NiTiVS4 (space group Cm) by r2SCAN → bulk over shear modulus 1.50, longitudinal sound speed 6.09 km/s, transverse sound speed 3.62 km/s, mean sound speed 4.01 km/s, Debye temperature 470 K, minimum lattice thermal conductivity 1.2 W/(m K)
cubic MgAl2O4 (110) grown on cubic BaSnO3 (110), coincidence cell 2 by r²SCAN+rVV10 → work of separation 2.96 J/m², shortest distance across 1.85 Å, interface dipole 0.544 eV
Li3PaU3S8 (space group R-3m) by r2SCAN → computed band gap with spin-orbit coupling 0.00 eV
PbAs (space group C2/m) by SCAN → computed band gap 0.00 eV
FePd8Pt2 (space group C2/m) by r2SCAN → field gradient Vzz (Fe) -0.60 ×10²¹ V/m², field gradient's asymmetry (Fe) 0.31
ordered In0.2Al0.8P0.8Sb0.2 (space group R3m), -3% uniaxial strain along [11-20] by M08-HX → computed smallest direct gap 3.527 eV
C2/m Pt3Si(10-1) on F-43m GaAs(110) by r²SCAN+rVV10 (remark: this method failed a lab check: work of separation) → work of separation 1.79 J/m²
Au3NbTe4 (space group P-43m), I on Te's site by HSE06 → transition level above valence band (+1/0) 0.85 eV, transition level below conduction band (+1/0) 0.72 eV, transition level above valence band (0/-1) 1.25 eV, transition level below conduction band (0/-1) 0.33 eV
cubic NbRh3 (100) grown on orthorhombic Ca3Ti2O7 (100) by r²SCAN+rVV10 (remark: this method failed a lab check: work of separation) → work of separation 2.43 J/m²
Ba2Eu2BiAsO (space group I4mm) by r²SCAN+rVV10 → field gradient Vzz (Eu) -21.1 ×10²¹ V/m², field gradient's asymmetry (Eu) 0.01, quadrupole coupling size (Eu) 461 MHz, highest NQR line (Eu) 138 MHz, field gradient Vzz (Bi) -2.43 ×10²¹ V/m², field gradient's asymmetry (Bi) 0.00
Na3TlY2O6 (space group C2/m) by r2SCAN → volume 13.7 Å³ per atom
FeCo3Ga4 (space group P4/mmm) by r2SCAN → computed band gap 0.00 eV
Sr2TiO(PO4)2 (space group Cc), La on Sr's site, site 4a at 0 0.38 0.5 by r²SCAN with HSE06 band edges (remark: further charges may be stable) → transition level above valence band (+1/0) 3.49 eV, transition level below conduction band (+1/0) 1.04 eV
Ag3Mg4F12 (space group Im-3) by r2SCAN → mean phonon frequency (Ag) 103 cm-1, mean phonon frequency (Mg) 336 cm-1, mean phonon frequency (F) 270 cm-1
BaYSi4 (space group Pbam) by r2SCAN (remark: metallic, and in good metals electrons carry most of the heat) → bulk over shear modulus 2.22, longitudinal sound speed 5.01 km/s, transverse sound speed 2.66 km/s, mean sound speed 2.97 km/s, Debye temperature 312 K, minimum lattice thermal conductivity 0.71 W/(m K)
Sc5ZrRu6 (space group Immm) by r2SCAN → resistivity times mean free path along worst axis 10.2 ×10⁻¹⁶ Ω m²
LiTeI4 (space group Cccm) by r²SCAN+rVV10 → unscreened plasma energy of free electrons 4.12 eV, least unscreened plasma energy over polarisations 0.29 eV, lowest plasmon 3.46 eV, width of clear window above plasmon 0.00 eV, sunlight absorbed by an opaque piece 47 %
TlNbI3Br3(3-1-21) surface (space group R3) by r²SCAN+rVV10 → surface energy 0.17 J/m²
Li2Sr3 (space group P42/mnm) by r2SCAN → unscreened plasma energy of free electrons 2.46 eV, lowest plasmon 5.16 eV, plasmonic quality −ε1/ε2 at 633 nm 3.2, sunlight absorbed by an opaque piece 19 %, daylight through a 10 nm film 71 %, width of hyperbolic range 0.00 eV
HgGa2Te3S (space group P1) by r²SCAN+rVV10 → mean Bader basin volume (Hg) 27.8 Å³, mean Bader basin volume (Ga) 16.7 Å³, mean Bader basin volume (Te) 38.6 Å³, mean Bader basin volume (S) 29.8 Å³
D8₈ Mn5Si3(10-10) surface by r2SCAN → surface energy 2.07 J/m²
Rb2Ce3S6 (space group C2/m) by r²SCAN+rVV10 → electrons per atom (filled shells, Rb 4p) 6.0, band centre from the Fermi level (filled shells, Rb 4p) -11.17 eV, electrons per atom (filled shells, Ce 5d) 1.9, electrons per atom (filled shells, Ce 4f) 1.1, band centre from the Fermi level (filled shells, Ce 4f) -0.65 eV, electrons per atom (filled shells, S 3p) 4.7
Zr6FeAl2 on AlAs(001) by r2SCAN → interface energy -0.04 J/m²
Ti4PdCu (space group P4/mmm) by OFR2 → density 6.51 g/cm³, states at Fermi level 0.47 per eV per atom